Calculated properties

Q: What does PET-OMAD-S (machine-learned potential) give for InGaF6 (R-3)?
A: The volume of the conventional unit cell (hexagonal axes) is 321.1 Å³, the number of atoms in the cell is 24 and the volume per atom is 13.38 Å³.

Q: What does r2SCAN+SOC give for tetragonal BaNiPF (No. 129)?
A: The conventional cell volume is 149.8 Å³ and the number of formula units Z is 2.

Task: estimate the r2SCAN meta-GGA result for rhombohedral VFeCoBe (No. 166).
Answer: volume of the conventional unit cell (hexagonal axes) 241.0 Å³, number of formula units Z 6 and volume per atom 10.04 Å³

Q: What does GGA-PBEsol give for IrP2 (P21/c)?
A: The conventional cell volume is 180.5 Å³ and the number of formula units Z is 4.